Calculated properties

Task: estimate the WC result for the magnesium gallium nitride Mg6Ga2N (Fm-3m).
Answer: lowest zone-centre optic mode frequency (negative when imaginary) 74.70 cm⁻¹

Task: estimate the HISS result for ScBaSiF (P4/nmm) (+1.5% biaxial strain in (100), no Poisson relaxation).
Answer: lowest zone-centre optic mode frequency (negative when imaginary) 53.85 cm⁻¹

Q: What does PET-MAD-S 1.6 (machine-learned potential) give for Cd4SSeTe2 (Pmm2)?
A: The lowest zone-centre optic mode frequency (negative when imaginary) is -37.40 cm⁻¹.

Task: estimate the PET-OMat-S (machine-learned potential) result for Ni2Y2GeSi (P-6m2) (fixed La2Ni2GeSi cell).
Answer: lowest zone-centre optic mode frequency (negative when imaginary) 65.67 cm⁻¹

Task: estimate the DFT-HSE06 result for the scandium zinc germanide ScZn2Ge (P4/mmm).
Answer: lowest zone-centre optic mode frequency (negative when imaginary) 107.1 cm⁻¹

Q: What does EAM (force field) give for intermetallic Ag8Al (I4/mmm) (-3% equibiaxial strain in (110))?
A: The lowest zone-centre optic mode frequency (negative when imaginary) is 86.18 cm⁻¹.

Task: estimate the PET-OMAD-S (machine-learned potential) result for CaTlSbBr6 (P312).
Answer: lowest zone-centre optic mode frequency (negative when imaginary) 18.78 cm⁻¹

Q: What does DFT-PBEsol give for Ba2VO4 (I4/mmm) (+1% biaxial strain in the (100) plane)?
A: The lowest zone-centre optic mode frequency (negative when imaginary) is 98.28 cm⁻¹.

Q: What does SevenNet-l3i5 (machine-learned potential) give for the ruthenium tantalum niobium nitride Ru2TaNbN4 (P3m1) (remark: doubtful: it relaxed to a cell whose proportions differ from the given one's by over 8%)?
A: The lowest zone-centre optic mode frequency (negative when imaginary) is 32.21 cm⁻¹.

Task: estimate the DFT-PBEsol result for NaHS (P21/m).
Answer: lowest zone-centre optic mode frequency (negative when imaginary) 74.66 cm⁻¹

Q: What does DFT-r2SCAN give for the yttrium indium bismuth oxide Y6InBiO2 (Fm-3m) (uniaxially strained by +1% along [110])?
A: The lowest zone-centre optic mode frequency (negative when imaginary) is 58.75 cm⁻¹.

Q: What does DFT-PBEsol give for intermetallic MgHfPtZn (F-43m) (-0.75% equibiaxial strain in (001))?
A: The lowest zone-centre optic mode frequency (negative when imaginary) is 97.75 cm⁻¹.

Task: estimate the rVV10 result for Ti2Mo3S10 (Cm).
Answer: lowest zone-centre optic mode frequency (negative when imaginary) 69.94 cm⁻¹

Q: What does PET-MAD-S 1.6+D3(BJ) (machine-learned potential) give for the potassium lithium titanium sulfide KLi3TiS4 (P-43m)?
A: The lowest zone-centre optic mode frequency (negative when imaginary) is 105.5 cm⁻¹.

Task: estimate the SevenNet-l3i5 (machine-learned potential) result for Rh2AgZn3 (P4/mmm).
Answer: lowest zone-centre optic mode frequency (negative when imaginary) 73.71 cm⁻¹

Q: What does PET-OMat-S (machine-learned potential) give for Sc5Co4Pd (P4/mmm)?
A: The lowest zone-centre optic mode frequency (negative when imaginary) is 57.42 cm⁻¹.

Task: estimate the WC result for hexagonal HfB2 (+2.25% equibiaxial strain in (10-10)).
Answer: lowest zone-centre optic mode frequency (negative when imaginary) 407.7 cm⁻¹

Task: estimate the PET-OMat-S (machine-learned potential) result for LaCuAlSi2 (I4mm).
Answer: lowest zone-centre optic mode frequency (negative when imaginary) 97.71 cm⁻¹

Q: What does DFT-PBEsol give for CaRbClBr2 (Cmcm)?
A: The lowest zone-centre optic mode frequency (negative when imaginary) is 40.92 cm⁻¹.

Task: estimate the DFT-PBEsol result for K4TeSe (P4/mmm) (on the lattice of Rb4TeSe).
Answer: lowest zone-centre optic mode frequency (negative when imaginary) 51.62 cm⁻¹

Task: estimate the DFT-HSE06 result for intermetallic ScHfRuCu (F-43m).
Answer: lowest zone-centre optic mode frequency (negative when imaginary) 130.8 cm⁻¹

Task: estimate the HISS result for GaKPo2 (I4/mcm).
Answer: lowest zone-centre optic mode frequency (negative when imaginary) 45.30 cm⁻¹

Q: What does DFT-r2SCAN give for AlGaInYAs4 (Pm)?
A: The lowest zone-centre optic mode frequency (negative when imaginary) is 33.16 cm⁻¹.

Task: estimate the DFT-r2SCAN result for MgBaAsBr (P4/nmm) (+1% equibiaxial strain in (110)).
Answer: lowest zone-centre optic mode frequency (negative when imaginary) 37.99 cm⁻¹, ε∞ (isotropic average) 6.199 and isotropically averaged refractive index n(λ → ∞) 2.490

Task: estimate the DFT (LDA) result for chalcopyrite CdGeAs2 (pressure: 2 GPa).
Answer: lowest zone-centre optic mode frequency (negative when imaginary) 38.57 cm⁻¹

Task: estimate the DFT-r2SCAN result for the potassium hafnium oxide KHfO3 (C2/m).
Answer: lowest zone-centre optic mode frequency (negative when imaginary) 95.64 cm⁻¹, ε∞ (isotropic average) 3.502 and isotropically averaged refractive index n(λ → ∞) 1.871

Task: estimate the DFT-PBEsol result for La2O2Se (I4/mmm).
Answer: lowest zone-centre optic mode frequency (negative when imaginary) 76.26 cm⁻¹, average κL at 300 K 9.108 W/m-K, 300 K lattice thermal conductivity (LTC) transverse to the c axis 11.31 W/m-K, lattice thermal conductivity parallel to c (300 K) 4.702 W/m-K and κl,avg (300 K, no isotope scattering) 9.284 W/m-K

Task: estimate the DFT-r2SCAN result for Mo2SnCGe2 (I-4m2).
Answer: lowest zone-centre optic mode frequency (negative when imaginary) 27.80 cm⁻¹

Q: What does HSE06+D3 give for Rn (P63/mmc) (pressure: 3 GPa)?
A: The lowest zone-centre optic mode frequency (negative when imaginary) is 26.96 cm⁻¹.

Task: estimate the DFT-HSE06 result for Fe2AgIO6 (R3).
Answer: lowest zone-centre optic mode frequency (negative when imaginary) 82.23 cm⁻¹

Q: What does DFT-PBEsol give for the francium zinc telluride Fr2ZnTe2 (Ibam)?
A: The lowest zone-centre optic mode frequency (negative when imaginary) is 30.00 cm⁻¹, the ε∞ (isotropic average) is 5.249 and the isotropically averaged refractive index n(λ → ∞) is 2.291.

Q: What does HSE12 give for TiNH (F-43m)?
A: The lowest zone-centre optic mode frequency (negative when imaginary) is 126.6 cm⁻¹.